Calculated properties

YTi2Al4 (space group #139), (100) slab, 6.8 Å thick; rMS-RPBEl (remark: doubtful: it includes the strain energy of another functional's geometry); specific surface energy: 1.7 J/m2
ZrSnO4 (space group Pmmm), (111) surface; r²SCAN; specific surface energy: 1.5 J/m2
CuBSSe (space group #9), (010) slab, 10.8 Å thick; r²SCAN; specific surface energy: 0.3 J/m2
LaAg2Sb2 (space group #129), (103) slab; r²SCAN+rVV10 (remark: perhaps lowered by a distortion); specific surface energy: 0.7 J/m2
MgH2 (space group Pbca), (111) surface; r²SCAN; specific surface energy: 0.6 J/m2
Cd2SiAs4 (space group #82), (211) slab; r²SCAN (remark: perhaps lowered by a distortion); specific surface energy: 0.2 J/m2
TlSn2Br5 (space group #140), (102) slab; r²SCAN; specific surface energy: 0.1 J/m2
thallium arsenic selenide (space group #160), (10-11) slab; r²SCAN+rVV10 (remark: may be polar); specific surface energy: 0.4 J/m2
LaWB4 (space group #55), (100) slab; GGA-PBEsol; specific surface energy: 2.4 J/m2
CsErZnTe3 (space group #63), (010) slab; r²SCAN; specific surface energy: 0.2 J/m2
BeZn2STe2 (space group #186), (10-10) slab, 3.5 Å thick; r²SCAN+rVV10+SOC (remark: doubtful: it includes the strain energy of another functional's geometry); specific surface energy: 0.3 J/m2
delafossite AuAlO2 (space group #166), (01-12) slab; r²SCAN; specific surface energy: 1.0 J/m2
α-manganese tetrafluoride, (101) slab, terminated by 2 F (out of 3 F), with F, F (out of 3 F) and Mn beneath; r²SCAN+U; specific surface energy: 0.2 J/m2
CaAg2S2 (space group P-3m1), (01-13) surface; r²SCAN; specific surface energy: 0.5 J/m2
Sc6MoO12 (space group #148), (0001) slab, terminated by 3 O, with 3 O and 3 Sc beneath; r²SCAN; specific surface energy: 0.8 J/m2
Hg4SeS3 (space group R3m), (10-11) surface; r²SCAN; specific surface energy: 0.2 J/m2
Ba4Zn4Ge19 (space group #161), (0001) slab; r²SCAN (remark: may be polar); specific surface energy: 0.7 J/m2
Ta2Be (space group I4/mcm), (100) surface; r²SCAN; specific surface energy: 3.0 J/m2
Ga8Ge2O15 (space group C2/m), (22-1) surface; r²SCAN (remark: perhaps lowered by a distortion); specific surface energy: 0.6 J/m2
AgHg2AlTe4 (space group #82), (101) slab; r²SCAN+rVV10; specific surface energy: 0.4 J/m2
Na2PtSe2 (space group Cmc21), (021) surface; r²SCAN+rVV10; specific surface energy: 0.5 J/m2
ScIrIn5 (space group #123), (101) slab; r²SCAN; specific surface energy: 0.9 J/m2
Ta3W2 (space group #139), (001) slab; GGA-PBEsol; specific surface energy: 3.0 J/m2
TiP-type HfAs, (10-10) slab; r²SCAN; specific surface energy: 1.2 J/m2